Calculated properties

Formula	Space group	Theory	Unit cell volume (18 atoms) [Å³]	Volume per atom [Å³]
MgZn2Sb2As4	C2/m	r2SCAN+rVV10	401.4	22.30